Simulation summary

Within PBE, the SrCu4As2(10-14) surface (No. 166) is found to have a work function of 3.80 eV.
Within r2SCAN+rVV10, the (100) surface of YPdSb (F-43m) is found to have a work function of 3.56 eV.
Within r²SCAN, the ThPa9(001) surface (No. 129) is found to have a work function of 2.98 eV.
Within PBE, the (211) surface of LuPt (Pm-3m) is found to have a work function of 3.35 eV.
Within r²SCAN, the ScNiSi2(001) surface (No. 63) (no spin) is found to have a work function of 4.44 eV.
A 2D sheet of ordered W0.5Mo0.5Te2 (No. 31) (4 layers) was studied in PBE+D3(BJ) (remark: doubtful), where its work function equals 4.42 eV.
the CaZrSi2(010) surface (No. 38) (10.2 Å film) was studied in PBE, where its work function equals 3.59 eV.
the B2 osmium monosilicide(100) surface was studied in r²SCAN, where its work function equals 4.61 eV.
the orthorhombic palladium monogermanide(010) surface (7.1 Å film) was studied in r2SCAN+rVV10, where its work function equals 4.61 eV.
the CsSc4Ru2Te(010) surface (No. 63) was studied in PBE, where its work function equals 1.81 eV.
Within PBE+rVV10L, the (101) surface of L10 MnGa (P4/mmm) (8.7 Å film) is found to have a work function of 4.60 eV.
Within PBE, the half-Heusler NiZnSb(110) surface (no spin) is found to have a work function of 4.58 eV.
A 2D sheet of NbWS4 was studied in PBEsol, where its work function equals 5.92 eV.
Within RPBE, the (100) surface of epsilon-Ag3Sn (Pmmn) (7.3 Å film) is found to have a work function of 4.23 eV.
Within PBEsol, a 2D sheet of Ni2AsI (remark: doubtful) is found to have a work function of 5.18 eV.
the CoNiSi4(100) surface (No. 12) (12.3 Å film) was studied in PBE, where its work function equals 4.88 eV.
the WMo2Si6(001) surface (No. 21) (19.7 Å film) was studied in PBEsol, where its work function equals 4.28 eV.
Within PBE, the (100) surface of CaMnSi (P4/nmm) (7.8 Å film) is found to have a work function of 3.32 eV.
Within r²SCAN, the Pd5GaP(111) surface (No. 123) is found to have a work function of 4.81 eV.
Within revPBE, the (100) face of white tin (tin) (8.9 Å film) is found to have a work function of 3.99 eV. When the (100) surface of Sn (I41/amd) is measured, the work function is 4.4 eV ((100) face).
Within RPBE, the ZrCuSiAs(100) surface (No. 129) (9.1 Å film) is found to have a work function of 4.36 eV.
Neutral Va(Te) in a sheet of Sc2Se2Te (35-atom cell) was studied in PBEsol (remark: doubtful), where its work function equals 5.09 eV.
Within PBEsol+D3(BJ), the (110) face of gallium antimonide (GaSb) (No. 123) (8.7 Å film) is found to have a work function of 4.50 eV. Measurements on GaSb (F-43m) find a work function of 4.76 eV (single crystal, (110) face, p-type).
the Li2AuGe(110) surface (No. 216) was studied in PBE, where its work function equals 4.00 eV.